Calculated properties

Within r2SCAN, Lu₃Ni₆Si₂ (Im3̄m, No. 229) is found to have a 450 nm reflectance of 52 %, a 550 nm reflectance of 65 %, a 633 nm reflectance of 69 % and a 650 nm reflectance of 69 %. Rh₂Ir (I4/mmm, No. 139) was studied in r2SCAN, where its 450 nm reflectance equals 77 %, its 550 nm reflectance equals 82 %, its 633 nm reflectance equals 80 % and its 650 nm reflectance equals 80 %. Within r2SCAN, Y3RhIr2In2Sn (Amm2) is found to have a 450 nm reflectance of 51 %, a 550 nm reflectance of 47 %, a 633 nm reflectance of 43 % and a 650 nm reflectance of 46 %. Within r2SCAN, Sc₅CoPd₄ (P4/mmm, No. 123) is found to have a 450 nm reflectance of 35 %, a 550 nm reflectance of 37 %, a 633 nm reflectance of 49 % and a 650 nm reflectance of 51 %.